{"formula": "Li2SrSiS4", "sg": "I-42m, #121", "xc": "r2SCAN meta-GGA", "E_above_hull [meV atom⁻¹]": 0.0, "cohesive energy of the solid [eV/atom]": 4.26, "D_calc [g/cm³]": 2.61, "observed": "density = 2.661 g/cm³ (tetragonal, X-ray density)"}
{"formula": "CaNiP2O7", "sg": "P-1", "xc": "r2SCAN+U", "single-crystal elastic constant C45 [GPa]": -11.0, "single-crystal elastic constant C46 [GPa]": -0.6, "single-crystal elastic constant C56 [GPa]": 5.4}
{"formula": "hexagonal perovskite Ba3MgSb2O9(10-12) surface", "case": "terminated by 2 O, with half a plane of Ba4O2, O, Sb and BaO beneath", "xc": "r2SCAN meta-GGA", "E_surf [J m-2]": 1.1}
{"formula": "CaYZnIn", "sg": "F-43m", "xc": "r2SCAN meta-GGA", "single-crystal elastic constant C11 [GPa]": 79.6, "single-crystal elastic constant C12 [GPa]": 36.3, "single-crystal elastic constant C44 [GPa]": 43.9}
{"formula": "Hf4InN", "sg": "P2/m, #10", "xc": "r2SCAN meta-GGA", "total magnetic moment per atom [μB/atom]": 0.0}
{"formula": "Sr4MgZn2", "sg": "R-3m, #166", "xc": "r2SCAN meta-GGA", "single-crystal elastic constant C11 [GPa]": 30.7, "single-crystal elastic constant C12 [GPa]": 18.5, "single-crystal elastic constant C13 [GPa]": 11.3, "single-crystal elastic constant C33 [GPa]": 34.2, "single-crystal elastic constant C44 [GPa]": 13.8, "single-crystal elastic constant C14 [GPa]": 0.6}
{"formula": "YSiF7", "sg": "P2_1, #4", "xc": "r2SCAN meta-GGA", "B_0 [GPa]": 73}
{"formula": "chalcopyrite CuGaSe2(110) surface", "sg": "I-42d, #122", "case": "t_film = 7.9 Å", "xc": "HSE06 hybrid DFT", "theoretical smallest direct gap [eV]": 2.192, "observed": "bulk CuGaSe2 (I-42d): band gap = 1.68 eV (bulk)"}
{"formula": "AgZn2InS4", "sg": "I-4", "case": "temperature: 300", "xc": "derived from AMSET without the carriers' screening of phonons (r2SCAN's bands fitted to HSE06's, with spin-orbit coupling), and from the phonons' Boltzmann equation (r2SCAN)", "ZT_max (n-type, T = 600 K, κ_ph scaled from 300 K)": 0.133}
{"formula": "La3MnSe6", "sg": "Cmc21", "xc": "r2SCAN+rVV10", "volume per atom [A^3/atom]": 29}
{"formula": "chantalite (CaAl2SiO4(OH)4)", "xc": "HSE06 hybrid DFT", "theoretical smallest direct gap [eV]": 6.74, "theoretical E_g^SOC [eV]": 6.70}
{"formula": "trigonal Te", "sg": "P3121", "case": "interstitial Cu, in the growth that favours it most", "xc": "r2SCAN+rVV10 with HSE06 band edges", "ΔE_f(q = +1) with the Fermi energy at the VBM [eV]": 0.55, "ΔE_f(q = 0) with the Fermi energy at the VBM [eV]": 1.16}
{"formula": "Tl2CdSnTe4", "sg": "I-42m, #121", "case": "holes in the valence band", "xc": "r2SCAN + SOC", "remark": "The undoped crystal's own electrons and holes change the coefficient by 10 μV/K or more up to 10¹⁸ per cm³ at 600 K and up to 10¹⁹ at 900 K, and the second set's often at heavier doping and lower temperature too. Those values, of which some even have their sign reversed, hang on the gap, and on giving electrons and holes the same relaxation time. r2SCAN usually makes a gap too narrow. HSE06 gives these bands a gap of 0.68 eV", "S (900 K, doping 1e+18 cm⁻³) [uV/K]": -83, "S (900 K, doping 1e+19 cm⁻³) [uV/K]": 224, "S (900 K, doping 1e+20 cm⁻³) [uV/K]": 182, "S (900 K, doping 1e+21 cm⁻³) [uV/K]": 86}
{"formula": "Zr3Ge", "sg": "Pm-3n, #223", "case": "with the lattice vectors of Nb3Ge", "xc": "PET-OMat-S (machine-learned potential)", "longitudinal wave velocity of the polycrystalline aggregate [km s⁻¹]": 5.697, "aggregate shear-wave velocity V_S [km s⁻¹]": 2.732, "θ_D from the mean sound velocity [K]": 353.7}
{"formula": "Sc2Co3Cu", "sg": "R-3m, #166", "xc": "r2SCAN meta-GGA", "DOS(E_F) [per eV per atom]": 0.54}
{"formula": "KDyS2", "sg": "R-3m", "xc": "r2SCAN+rVV10", "one-dimensional rms displacement of K atoms at 298 K [angstrom]": 0.117, "one-dimensional rms displacement of Dy atoms at 298 K [angstrom]": 0.084, "one-dimensional rms displacement of S atoms at 298 K [angstrom]": 0.089}
{"formula": "NaCl", "sg": "R3m, #160", "xc": "DFT (PBEsol)", "hole eff. mass (directional harmonic avg.) [m0]": 2.141}
{"formula": "Mg2Ge3O8", "sg": "C2/m, #12", "case": "native O interstitial (O_i), at the allowed chemical potentials that minimize its formation energy", "xc": "r2SCAN with HSE06 band edges", "ΔE_f(q = +1) with the Fermi energy at the VBM [eV]": 2.28, "ΔE_f(q = 0) with the Fermi energy at the VBM [eV]": 3.25, "ΔE_f(q = -1) with the Fermi energy at the VBM [eV]": 7.27, "ΔE_f(q = -2) with the Fermi energy at the VBM [eV]": 11.96}
{"formula": "VO(SeO3)", "sg": "P2_1/c, #14", "xc": "r2SCAN+U", "average spin moment per V atom including induced moments [Bohr magnetons]": 1}
{"formula": "Y2MnFeGe2C", "sg": "Cm", "xc": "r2SCAN meta-GGA", "principal component of the electric field gradient at the carbon site [×10²¹ V/m²]": -2.37, "C-site field-gradient asymmetry parameter": 0.33}
{"formula": "Ca2PdBi2", "sg": "C2/m, #12", "xc": "HSE06 hybrid DFT", "theoretical electronic band gap [eV]": 0.0}
{"formula": "AlB7N8", "sg": "P3m1", "case": "+1% biaxial strain in the (0001) plane", "xc": "DFT (PBEsol)", "lowest optical phonon frequency at Γ (imaginary shown as negative) [cm^-1]": 128.8, "lattice thermal conductivity at 300 K, averaged over x, y and z [W/(m·K)]": 230.4, "phonon thermal conductivity perpendicular to the c-axis at 300 K [W/(m·K)]": 294.6, "c-axis lattice thermal conductivity at 300 K [W/(m·K)]": 102.0, "orientation-averaged phonon thermal conductivity at 300 K for isotopically pure material [W/(m·K)]": 301.2}
{"formula": "C12H17KO", "sg": "P2_1, #4", "xc": "r2SCAN+rVV10", "remark": "elastically unstable", "D_calc [g/cm³]": 1.24}
{"formula": "GaP", "sg": "P42/mnm", "xc": "r2SCAN meta-GGA", "E_above_hull [meV atom⁻¹]": 91, "cohesive energy of the solid [eV/atom]": 3.55, "D_calc [g/cm³]": 3.91, "observed": "GaP (sphalerite, F-43m): cohesive energy = 168.8 kcal/mol (heat of atomization from formation and evaporation heats); GaP (zincblende, F-43m): density = 4.136 g/cm³"}
{"formula": "PbPdNpSe3", "sg": "P21/m", "xc": "r2SCAN+rVV10", "volume per atom [A^3/atom]": 26}
{"formula": "TaNiAs", "sg": "Pnma, #62", "xc": "r2SCAN meta-GGA", "volume per atom [A^3/atom]": 14}
{"formula": "Ba4PdGa4", "sg": "P4_2/nmc, #137", "xc": "r2SCAN meta-GGA", "E_above_hull [meV atom⁻¹]": 50, "cohesive energy of the solid [eV/atom]": 3.13, "D_calc [g/cm³]": 5.33}
{"formula": "TmCuSi", "sg": "P6_3/mmc, #194", "xc": "r2SCAN meta-GGA", "plasma frequency [eV]": 2.99, "rms band velocity at the Fermi level [×10⁵ m/s]": 4.08, "electrical resistivity times electron MFP [×10⁻¹⁶ Ω m²]": 27.5, "smallest principal plasma frequency [eV]": 1.98, "Drude plasma energy (maximum over directions) [eV]": 3.39, "resistivity–mean free path product along the best axis [×10⁻¹⁶ Ω m²]": 21.6}
{"formula": "Zr3RhSe", "sg": "Cmcm", "xc": "r2SCAN meta-GGA", "absorptive part of the interband relative permittivity at 3 eV": 12, "absorptive part of the interband relative permittivity at 5 eV": 10}
{"formula": "Sc2CrAlC", "sg": "P4/mmm, #123", "xc": "r2SCAN meta-GGA", "L* value": 73, "CIELAB a* (+ red, − green)": 5, "yellowness (b*)": 1, "chroma C*": 5}
{"formula": "ordered Ba0.05Ca0.95", "sg": "P4/mmm, #123", "xc": "r2SCAN meta-GGA", "average Bader charge of Ba [e]": 0.59, "average Bader charge of Ca [e]": -0.03}
{"formula": "Er2O2S", "sg": "P-3m1", "case": "at 600 K", "xc": "r2SCAN meta-GGA", "lattice thermal conductivity along the a axis within a single 100 nm grain [W/(m·K)]": 6.0, "κ_L along b in a single 100 nm grain [W/(m·K)]": 6.0, "lattice thermal conductivity κ_L of an individual 100 nm crystallite along the c axis [W/(m·K)]": 3.0}